PBEsol gives Co2Ni3 (Immm) a cell volume of 103.7 Å³ and a number of formula units Z of 2.

MACE-MPA-0 (machine-learned potential) gives BaAuZn2Ga (Fmm2) (remark: doubtful) a cell volume of 462.6 Å³ and a number of formula units Z of 4.

r²SCAN+rVV10 gives HfTaSe (P4/nmm) a cell volume of 119.2 Å³, a number of atoms in the cell of 6 and a volume per atom of 19.87 Å³.

LDA gives Pb2SnS2Te (Immm) a cell volume of 316.9 Å³ and a number of atoms in the cell of 12.

PBEsol gives BaPb2Br5Cl (Cm) a cell volume of 629.4 Å³ and a number of formula units Z of 2.

r²SCAN+rVV10 predicts that KAl(CO3)2 (R-3) has a cell volume (hexagonal axes) of 335.1 Å³ and a number of atoms in the cell of 30.

PET-OMat-S (machine-learned potential) predicts that BaSeI (C2/m) has a cell volume (Z = 4) of 497.3 Å³ and a volume per atom of 41.44 Å³.

r2SCAN gives Ba3Ru2O9 (R-3m) a cell volume (hexagonal axes) of 577.9 Å³, a number of formula units Z of 3 and a volume per atom of 13.76 Å³.

PET-MAD-S 1.6 (machine-learned potential) predicts that Ag2HgSiSe4 (I-42m) has a cell volume (Z = 2) of 414.8 Å³.

r²SCAN+D3(BJ) gives C4H9NO4Te (Pc) a cell volume (Z = 2) of 390.3 Å³.

PBEsol gives Al (aluminum) (P6/mmm) a cell volume of 50.39 Å³, a number of atoms in the cell of 3 and a volume per atom of 16.80 Å³.

HSE06 predicts that TiCoNi2Ge2 (P4mm) (remark: doubtful) has a cell volume of 82.14 Å³ and a number of formula units Z of 1.

PET-MAD-S 1.6 (machine-learned potential) gives BaInTe2F (P4/mmm) a cell volume (Z = 1) of 148.9 Å³ and a volume per atom of 29.77 Å³.

SevenNet-l3i5+D3(BJ) (machine-learned potential) gives Sc3YO6 (R-3) a cell volume (hexagonal axes) of 769.4 Å³, a number of formula units Z of 6 and a volume per atom of 12.82 Å³.

r²SCAN+rVV10 predicts that Ta8Mo7S (P4mm) has a cell volume of 529.6 Å³, a number of formula units Z of 2 and a volume per atom of 16.55 Å³.

r2SCAN gives MgTaRh2 (P4/mmm) a cell volume of 62.48 Å³, a number of atoms in the cell of 4 and a volume per atom of 15.62 Å³.

PBE predicts that LiBiS2 (Fd-3m) has a cell volume (64 atoms) of 1398 Å³.

r²SCAN+U+rVV10 gives BeCrF4 (C2/c) a cell volume of 302.4 Å³ and a number of atoms in the cell of 24.

PET-OMat-S (machine-learned potential) gives Pt2NiRu5 (I4/mmm) a cell volume of 222.4 Å³, a number of atoms in the cell of 16 and a volume per atom of 13.90 Å³.

r²SCAN+rVV10 gives W9S16 (Cmcm) a cell volume (Z = 4) of 1889 Å³ and a volume per atom of 18.89 Å³.

rev-vdW-DF2 predicts that CdI2-type iron(II) bromide (P-3m1) has a cell volume (3 atoms) of 72.64 Å³.

r²SCAN+rVV10 gives Hg6GeS8 (P-42m) a cell volume (Z = 1) of 376.6 Å³.

r²SCAN+SOC gives La2Se3 (lanthanum(III) selenide) (Pnma) a cell volume of 568.4 Å³ and a number of formula units Z of 4.

PET-OMAD-S (machine-learned potential) gives AgSbS2 (silver antimony sulfide) (P2/c) a cell volume of 331.0 Å³ and a number of atoms in the cell of 16.

LDA gives AlI (aluminum monoiodide) (P63/mmc) a cell volume (Z = 2) of 123.1 Å³.

SevenNet-l3i5 (machine-learned potential) predicts that ScTaO4 (scandium tantalate) (P-4m2) has a cell volume (Z = 1) of 64.62 Å³.

r2SCAN gives L12 Ag3Mg (Pm-3m) a cell volume (4 atoms) of 69.96 Å³.

PET-OMat-S (machine-learned potential) predicts that Mn2Al3Ga3 (P2/m) has a cell volume of 115.2 Å³ and a number of atoms in the cell of 8.

MACE-MPA-0 (machine-learned potential) gives Ta2Nb2VC5 (R3m) a cell volume (hexagonal axes, Z = 3) of 327.1 Å³.

r2SCAN gives SrGe3 (I4/mmm) a cell volume (32 atoms) of 729.0 Å³ and a volume per atom of 22.78 Å³.

AM05 gives Au2O (gold(I) oxide) (Imma) (remark: doubtful: it relaxed to a cell whose proportions differ from the given one's by over 8%) a cell volume (Z = 4) of 197.0 Å³.

MACE-MPA-0 (machine-learned potential) predicts that Au4Ag5 (I4/mmm) has a cell volume of 323.6 Å³ and a number of formula units Z of 2.